Calculated properties

r²SCAN+rVV10 with HSE06 band edges gives LiC (101) contacted by Mo (100) (remark: this method failed a lab check: a barrier's change between two metals on one substrate) an electron barrier height of 0.41 eV and a hole barrier height of 4.23 eV.
r²SCAN+rVV10 gives a film of K2O (111) on Rb2S3 (110) an interface separation energy of 0.224 J/m^2, a shortest interatomic distance across the interface of 2.75 Å and an interfacial dipole energy of -0.539 eV.
r2SCAN gives BaPd12Si6 (R-3m) a ρλ figure of merit along the worst transport axis of 21.3 ×10⁻¹⁶ Ω m².
r2SCAN predicts that Mg2Ru2Sn (P4/mbm) has a nearest-neighbour spacing d(Ru–Ru) of 2.43 Å, a nearest-neighbour Ru–Sn distance of 2.58 Å and a nearest-neighbour Mg–Ru distance of 2.84 Å.
PBEsol predicts that Y2Rh2Zn (C2/c) has a near-Fermi-level density of states (DOS, window half-width ≈ 0.2 eV) of 0.529 states/eV per atom.
PBEsol predicts that ordered HgS0.25Te0.75 (P-43m) (biaxially strained by +1.5% in the (001) plane) has a mean atomic volume of 32 Å3/atom.
PBEsol predicts that ordered TaAs0.5P0.5 (Pmc21) (remark: without LO-TO splitting) has a highest optical phonon frequency at Γ of 381 cm⁻¹.
r²SCAN+rVV10 gives the 189Os Mössbauer effect in HgOsCl6 (C2/c) an Os IS (vs. 189Ir source) of 0.80 mm/s.
r2SCAN predicts that Na3HoSc2Se6 (C2/m) has a nearest-neighbour Sc–Se distance of 2.74 Å, a nearest-neighbour Ho–Se distance of 2.83 Å and a nearest-neighbour Na–Se distance of 2.94 Å.
r2SCAN gives Ag5ScSe4 (C2/m) a stiffness coefficient c11 of 121 GPa, a stiffness coefficient c12 of 48.6 GPa, a stiffness coefficient c13 of 58.8 GPa, a stiffness coefficient c22 of 83.1 GPa, a stiffness coefficient c23 of 43.2 GPa and a stiffness coefficient c33 of 86.1 GPa.
PBEsol+U gives PtHgF6 (R-3) an electron effective mass m* of 2.41 m0.
r2SCAN gives K2TlBiI4Br2 (P1) a theoretical band-gap energy of 2.4 eV.